Ag1 As1 Ni1 (#216)
functional: mBEEF
cell volume: 192.3 Å³
number of atoms in the cell: 12

Cd1 Hg4 S2 Se4 Zn1 (#8)
functional: GGA-PBEsol
cell volume (Z = 2): 634.3 Å³

wurtzite AlN (P63mc)
functional: r²SCAN
cell volume (4 atoms): 41.54 Å³

In6 O12 Re1 (#148)
functional: r²SCAN
cell volume (hexagonal axes, Z = 3): 701.7 Å³
volume per atom: 12.31 Å³

C1 Sc2 Zn1 Zr1 (#123)
functional: r²SCAN
cell volume (Z = 1): 90.35 Å³

Al8 Hf3 Zr1 (#160)
functional: r²SCAN
cell volume (hexagonal axes): 619.9 Å³
number of formula units Z: 3

Mo3 Ti1 (#225)
functional: GGA-PBEsol
cell volume (16 atoms): 243.4 Å³

Bi1 In1 S1 (#12)
functional: HSE06+D3(BJ)
cell volume (Z = 4): 327.9 Å³
volume per atom: 27.33 Å³

Fe4 Re1 (#139)
functional: r²SCAN
cell volume: 121.7 Å³
number of atoms in the cell: 10

rubidium lead trichloride (RbPbCl$_{3}$) (#38)
functional: r2SCAN+rVV10
cell volume (10 atoms): 290.7 Å³

Au1 Bi3 Cu2 Sr6 (#71)
functional: HISS
cell volume: 762.5 Å³
number of atoms in the cell: 24

LiCdPSe4 (I-4)
functional: HSE
cell volume: 384.3 Å³
number of atoms in the cell: 14

NaTiCl4 (P21/c)
functional: r2SCAN+U
cell volume (Z = 2): 286.9 Å³

tolovkite (IrSbS) (P213)
functional: vdW-DF3-opt2
cell volume: 224.2 Å³
number of atoms in the cell: 12

zinc metagermanate (ZnGeO$_{3}$) (#15)
functional: r²SCAN
cell volume (40 atoms): 447.2 Å³

Co4 Ge2 Sc1 Si2 Y1 (#123)
functional: r²SCAN
cell volume (Z = 1): 144.6 Å³

As2 Hg3 In3 P1 Se3 (#8)
functional: r2SCAN+D3(BJ)-ATM
cell volume (Z = 2): 674.6 Å³
volume per atom: 28.11 Å³

Li2SeCl6 (P-31m)
functional: r2SCAN+rVV10
cell volume: 185.3 Å³
number of formula units Z: 1

Li4 O8 V3 (#1)
functional: r2SCAN+U
cell volume (15 atoms): 135.9 Å³

TiO2 (Pbcn)
functional: r²SCAN
cell volume (Z = 8): 247.2 Å³
volume per atom: 10.30 Å³

Al1 Rh4 Ti2 Y1 (#166)
functional: r²SCAN
cell volume (hexagonal axes, 24 atoms): 385.0 Å³

As1 Cu1 Ga2 S2 (#119)
functional: GGA-PBEsol
cell volume: 236.6 Å³
number of formula units Z: 2

C3 Nb1 Ta4 Ti1 (#156)
functional: HSE
cell volume: 122.6 Å³
number of atoms in the cell: 9
volume per atom: 13.62 Å³

hafnium trisulfide (HfS$_{3}$) (#11)
functional: HSE06+D3
cell volume (Z = 2): 164.6 Å³